{"formula": "La2Te4O11", "sg": "No. 15", "xc": "r2SCAN meta-GGA", "electron effective mass in a direction tilted 14 degrees from the c axis [m₀]": 1.2, "conduction-band effective mass along b [m₀]": 3.9, "electron effective mass at 14° from the normal to the bc plane [m₀]": 4.5}
{"formula": "SnCuYS3", "sg": "No. 11", "case": "biaxially strained by +3% in the (001) plane, cell otherwise fixed", "xc": "DD-RSH-CAM+SOC", "computed energy band gap [eV]": 2.34}
{"formula": "Pd4La2AsP3", "sg": "No. 115", "xc": "r2SCAN meta-GGA", "La 5d partial density of states at the Fermi level per eV per La atom": 0.27, "La 4f partial density of states at the Fermi level per eV per La atom": 0.074, "Pd 4d partial density of states at the Fermi level per eV per Pd atom": 0.23, "As 4s partial density of states at the Fermi level per eV per As atom": 0.021, "As 4p partial density of states at the Fermi level per eV per As atom": 0.21, "P 3p partial density of states at the Fermi level per eV per P atom": 0.30}
{"formula": "cubic CdSe(110)/cubic HfO2(110) interface", "xc": "r²SCAN+rVV10 with HSE06 band edges", "valence band offset Ev(CdSe) − Ev(HfO2) [eV]": 1.93, "conduction band offset Ec(CdSe) − Ec(HfO2) [eV]": -2.11}
{"formula": "Pd8SnAs2", "sg": "C2/m", "xc": "r2SCAN meta-GGA", "interband ε2 at 0.5 eV": 66, "interband ε2 at 0.75 eV": 36, "interband ε2 at 1 eV": 32, "interband ε2 at 1.25 eV": 26, "interband ε2 at 1.5 eV": 21, "interband ε2 at 2 eV": 17}
{"formula": "H-LaBO3", "sg": "P21/m", "case": "La vacancy", "xc": "r²SCAN with HSE06 band edges", "remark": "further charges may be stable", "ε(+/−) − Ev [eV]": 0.84, "Ec − ε(+/−) [eV]": 5.41, "ε(2−/3−) − Ev [eV]": 1.91, "Ec − ε(2−/3−) [eV]": 4.35}
{"formula": "FeB2O4", "sg": "No. 2", "case": "temp. 600 K", "xc": "r²SCAN+U", "lattice thermal conductivity [W m⁻¹ K⁻¹]": 7.1, "lattice contribution to thermal conductivity in the isotopically pure limit [W m⁻¹ K⁻¹]": 7.3, "lattice thermal conductivity at a crystallite size of 100 nm [W m⁻¹ K⁻¹]": 6.1, "lattice contribution to the thermal diffusivity [mm²/s]": 1.7, "isochoric volumetric heat capacity [MJ/(m³ K)]": 4.21, "heat-capacity-weighted anharmonic phonon linewidth as a percentage of frequency": 2.5}
{"formula": "Pr(HSeO3)(SeO3)", "sg": "Pca21", "xc": "r²SCAN+rVV10", "electron effective mass m* [m₀]": 4.00}
{"formula": "InZnSc2", "sg": "No. 225", "case": "same cell size and shape as Sc2ZnAl", "xc": "r2SCAN meta-GGA", "average distance from each atom to its closest neighbor [Å]": 2.908, "mean bond length between the In site and its 8 nearest neighbours [Å]": 2.908}
{"formula": "Sc2La2SrO7", "sg": "No. 139", "xc": "HSE06 hybrid DFT", "computed minimum direct band gap [eV]": 5.06, "computed E_gap with SO coupling [eV]": 4.94}
{"formula": "face-centered cubic Ag(111) contact on cubic La2Hf2O7(110)", "xc": "r²SCAN+rVV10 with HSE06 band edges", "remark": "this method failed a lab check: a barrier's change between two metals on one substrate", "Schottky barrier height for electrons [eV]": 2.59, "Schottky barrier height for holes [eV]": 3.31}
{"formula": "silicon dioxide", "sg": "No. 14", "case": "holes", "xc": "HSE06 + spin-orbit coupling", "maximum power factor per unit relaxation time (PF/τ) at 300 K [×10¹⁰ W/(m K² s)]": 7.9, "maximum power factor per unit relaxation time (PF/τ) at 600 K [×10¹⁰ W/(m K² s)]": 18, "maximum power factor per unit relaxation time (PF/τ) at 900 K [×10¹⁰ W/(m K² s)]": 21}